Computed values

orthorhombic LaRhBi [Pnma] / DFT (r2SCAN) / energy above hull: 36 meV/atom / cohesive energy: 4.75 eV/atom / states at Fermi level: 0.89 per eV per atom / unenhanced Sommerfeld coefficient: 6.27 mJ/(mol K²) / density: 10.09 g/cm³ / formation energy with spin-orbit coupling: -0.831 eV/atom
tetragonal BaIrIn<sub>5</sub> [P4/mmm] / DFT (r2SCAN) / energy above hull: 93 meV/atom / cohesive energy: 3.39 eV/atom / states at Fermi level: 0.32 per eV per atom / unenhanced Sommerfeld coefficient: 5.18 mJ/(mol K²) / density: 8.27 g/cm³ / formation energy with spin-orbit coupling: -0.368 eV/atom
BaZr2N3 [Immm] / DFT (r2SCAN) / energy above hull: 46 meV/atom / cohesive energy: 6.26 eV/atom / states at Fermi level: 0.28 per eV per atom / unenhanced Sommerfeld coefficient: 3.96 mJ/(mol K²) / density: 6.33 g/cm³
triclinic Sr<sub>2</sub>Pt<sub>7</sub>O<sub>18</sub> [P-1] / DFT (r2SCAN) / energy above hull: 0.0 meV/atom / cohesive energy: 4.52 eV/atom / states at Fermi level: 0.18 per eV per atom / unenhanced Sommerfeld coefficient: 11.1 mJ/(mol K²) / density: 9.60 g/cm³ / formation energy with spin-orbit coupling: -1.041 eV/atom
tetragonal TaCo<sub>2</sub>Ni [I-4m2] / DFT (r2SCAN) / energy above hull: 39 meV/atom / cohesive energy: 5.67 eV/atom / states at Fermi level: 0.51 per eV per atom / unenhanced Sommerfeld coefficient: 4.76 mJ/(mol K²) / density: 12.23 g/cm³ / formation energy with spin-orbit coupling: -0.160 eV/atom
orthorhombic YSc<sub>2</sub>RhAl<sub>3</sub>Si<sub>2</sub> [Amm2] / DFT (r2SCAN) / energy above hull: 8 meV/atom / cohesive energy: 5.09 eV/atom / states at Fermi level: 0.29 per eV per atom / unenhanced Sommerfeld coefficient: 6.21 mJ/(mol K²) / density: 4.36 g/cm³
orthorhombic ZrInSn [Cmcm] / DFT (r2SCAN) / energy above hull: 6 meV/atom / cohesive energy: 4.20 eV/atom / states at Fermi level: 0.46 per eV per atom / unenhanced Sommerfeld coefficient: 3.24 mJ/(mol K²) / density: 7.91 g/cm³ / formation energy with spin-orbit coupling: -0.423 eV/atom
orthorhombic Y<sub>2</sub>CoSn<sub>4</sub> [Amm2] / DFT (r2SCAN) / energy above hull: 50 meV/atom / cohesive energy: 4.21 eV/atom / states at Fermi level: 0.55 per eV per atom / unenhanced Sommerfeld coefficient: 9.03 mJ/(mol K²) / density: 7.12 g/cm³ / formation energy with spin-orbit coupling: -0.498 eV/atom
monoclinic Tl<sub>8</sub>Br<sub>3</sub>Cl<sub>4</sub> [C2/m] / r2SCAN+rVV10 / energy above hull: 120 meV/atom / cohesive energy: 2.81 eV/atom / states at Fermi level: 0.20 per eV per atom / unenhanced Sommerfeld coefficient: 7.2 mJ/(mol K²) / density: 6.42 g/cm³ / formation energy with spin-orbit coupling: -0.827 eV/atom
triclinic VRh<sub>8</sub>Pt<sub>2</sub> [P-1] / DFT (r2SCAN) / energy above hull: 45 meV/atom / cohesive energy: 5.57 eV/atom / states at Fermi level: 1.25 per eV per atom / unenhanced Sommerfeld coefficient: 32.3 mJ/(mol K²) / density: 13.72 g/cm³ / formation energy with spin-orbit coupling: -0.162 eV/atom
Ba2Al2Sb3 [C2/m] / r2SCAN+rVV10 / energy above hull: 81 meV/atom / cohesive energy: 3.66 eV/atom / states at Fermi level: 0.22 per eV per atom / unenhanced Sommerfeld coefficient: 3.71 mJ/(mol K²) / density: 4.97 g/cm³ / formation energy with spin-orbit coupling: -0.757 eV/atom
hexagonal Ni<sub>5</sub>P<sub>2</sub> [P6<sub>3</sub>cm] / DFT (r2SCAN) / energy above hull: 17 meV/atom / cohesive energy: 4.75 eV/atom / states at Fermi level: 0.38 per eV per atom / unenhanced Sommerfeld coefficient: 6.23 mJ/(mol K²) / density: 7.94 g/cm³ [experiment: Ni5P2 (P-3): density 7.28 g/cm³]
rhombohedral La<sub>6</sub>RuIr<sub>2</sub>Au [R3] / DFT (r2SCAN) / energy above hull: 67 meV/atom / cohesive energy: 5.36 eV/atom / states at Fermi level: 0.66 per eV per atom / unenhanced Sommerfeld coefficient: 15.7 mJ/(mol K²) / density: 8.15 g/cm³ / formation energy with spin-orbit coupling: -0.584 eV/atom
trigonal Sr<sub>3</sub>Fe<sub>2</sub>RuO<sub>9</sub> [P-3m1] / DFT (r2SCAN) / energy above hull: 12 meV/atom / cohesive energy: 5.34 eV/atom / states at Fermi level: 0.02 per eV per atom / unenhanced Sommerfeld coefficient: 0.8 mJ/(mol K²) / density: 5.81 g/cm³
orthorhombic ScHfZn<sub>3</sub> [Cmcm] / DFT (r2SCAN) / energy above hull: 17 meV/atom / cohesive energy: 3.29 eV/atom / states at Fermi level: 0.75 per eV per atom / unenhanced Sommerfeld coefficient: 8.80 mJ/(mol K²) / density: 7.94 g/cm³ / formation energy with spin-orbit coupling: -0.327 eV/atom
monoclinic HfAuZn<sub>11</sub> [C2/m] / DFT (r2SCAN) / energy above hull: 32 meV/atom / cohesive energy: 2.13 eV/atom / states at Fermi level: 0.21 per eV per atom / unenhanced Sommerfeld coefficient: 6.5 mJ/(mol K²) / density: 9.39 g/cm³ / formation energy with spin-orbit coupling: -0.132 eV/atom
hexagonal BaMg<sub>3</sub>Zn<sub>2</sub> [P6/mmm] / DFT (r2SCAN) / energy above hull: 13 meV/atom / cohesive energy: 1.83 eV/atom / states at Fermi level: 0.48 per eV per atom / unenhanced Sommerfeld coefficient: 6.84 mJ/(mol K²) / density: 3.77 g/cm³
Sm3Co6Sn5 [Immm] / DFT (r2SCAN) / energy above hull: 83 meV/atom / states at Fermi level: 0.66 per eV per atom / unenhanced Sommerfeld coefficient: 21.7 mJ/(mol K²) / density: 8.68 g/cm³ / net moment without 4f moments: 0.00 μB per formula unit / formation energy with spin-orbit coupling: -0.336 eV/atom
tetragonal La<sub>5</sub>Mg<sub>4</sub>Al<sub>4</sub> [I4/m] / DFT (r2SCAN) / energy above hull: 76 meV/atom / cohesive energy: 3.41 eV/atom / states at Fermi level: 0.70 per eV per atom / unenhanced Sommerfeld coefficient: 21.3 mJ/(mol K²) / density: 4.12 g/cm³
BiMg2O4 [Fd-3m] / DFT (r2SCAN) / energy above hull: 59 meV/atom / cohesive energy: 4.55 eV/atom / states at Fermi level: 0.05 per eV per atom / unenhanced Sommerfeld coefficient: 0.77 mJ/(mol K²) / density: 6.19 g/cm³ / formation energy with spin-orbit coupling: -2.054 eV/atom
hexagonal La<sub>3</sub>Ga [P6<sub>3</sub>/mmc] / DFT (r2SCAN) / energy above hull: 31 meV/atom / cohesive energy: 4.01 eV/atom / states at Fermi level: 1.13 per eV per atom / unenhanced Sommerfeld coefficient: 10.64 mJ/(mol K²) / density: 6.72 g/cm³
orthorhombic ZrIn<sub>2</sub> [Cmmm] / DFT (r2SCAN) / energy above hull: 0.0 meV/atom / cohesive energy: 3.90 eV/atom / states at Fermi level: 0.35 per eV per atom / unenhanced Sommerfeld coefficient: 2.52 mJ/(mol K²) / density: 8.01 g/cm³
hexagonal HfTi<sub>2</sub>B<sub>6</sub> [P6/mmm] / DFT (r2SCAN) / energy above hull: 23 meV/atom / cohesive energy: 6.95 eV/atom / states at Fermi level: 0.11 per eV per atom / unenhanced Sommerfeld coefficient: 2.34 mJ/(mol K²) / density: 6.94 g/cm³ / formation energy with spin-orbit coupling: -1.078 eV/atom
tetragonal Li<sub>4</sub>Hg<sub>3</sub>Bi [I4/mmm] / DFT (r2SCAN) / energy above hull: 25 meV/atom / cohesive energy: 1.64 eV/atom / states at Fermi level: 0.28 per eV per atom / unenhanced Sommerfeld coefficient: 5.36 mJ/(mol K²) / density: 8.80 g/cm³ / formation energy with spin-orbit coupling: -0.416 eV/atom
hexagonal Sc<sub>3</sub>PtZn<sub>3</sub>Si<sub>2</sub> [P-62m] / DFT (r2SCAN) / energy above hull: 0.0 meV/atom / cohesive energy: 4.31 eV/atom / states at Fermi level: 0.37 per eV per atom / unenhanced Sommerfeld coefficient: 7.92 mJ/(mol K²) / density: 6.39 g/cm³ / formation energy with spin-orbit coupling: -0.807 eV/atom
hexagonal Pd<sub>6</sub>SiAs<sub>2</sub> [P-62m] / DFT (r2SCAN) / energy above hull: 0.0 meV/atom / cohesive energy: 4.40 eV/atom / states at Fermi level: 0.46 per eV per atom / unenhanced Sommerfeld coefficient: 9.72 mJ/(mol K²) / density: 10.02 g/cm³
orthorhombic BaPdSi<sub>2</sub> [Cmcm] / DFT (r2SCAN) / energy above hull: 106 meV/atom / cohesive energy: 4.41 eV/atom / states at Fermi level: 0.55 per eV per atom / unenhanced Sommerfeld coefficient: 5.20 mJ/(mol K²) / density: 5.63 g/cm³
tetragonal YRhBi<sub>2</sub> [I4/mmm] / r2SCAN+rVV10 / energy above hull: 78 meV/atom / cohesive energy: 4.43 eV/atom / states at Fermi level: 0.53 per eV per atom / unenhanced Sommerfeld coefficient: 5.04 mJ/(mol K²) / density: 10.33 g/cm³ / formation energy with spin-orbit coupling: -0.580 eV/atom
ZrMnAu4 [P4/mmm] / DFT (r2SCAN) / energy above hull: 31 meV/atom / cohesive energy: 4.22 eV/atom / states at Fermi level: 0.39 per eV per atom / unenhanced Sommerfeld coefficient: 5.58 mJ/(mol K²) / density: 14.45 g/cm³ / formation energy with spin-orbit coupling: -0.470 eV/atom
monoclinic CsCeBeS<sub>4</sub> [P2<sub>1</sub>/m] / r2SCAN+rVV10 / energy above hull: 84 meV/atom / cohesive energy: 4.57 eV/atom / states at Fermi level: 0.11 per eV per atom / unenhanced Sommerfeld coefficient: 1.89 mJ/(mol K²) / density: 3.96 g/cm³
tetragonal WCoPt<sub>14</sub> [P4/mmm] / DFT (r2SCAN) / energy above hull: 22 meV/atom / cohesive energy: 5.90 eV/atom / states at Fermi level: 0.99 per eV per atom / unenhanced Sommerfeld coefficient: 37.3 mJ/(mol K²) / density: 20.45 g/cm³ / formation energy with spin-orbit coupling: -0.122 eV/atom
rhombohedral Bi<sub>2</sub>InSe<sub>4</sub> [R-3m] / r2SCAN+rVV10 / energy above hull: 65 meV/atom / cohesive energy: 3.09 eV/atom / states at Fermi level: 0.85 per eV per atom / unenhanced Sommerfeld coefficient: 14.00 mJ/(mol K²) / density: 7.27 g/cm³ / formation energy with spin-orbit coupling: -0.385 eV/atom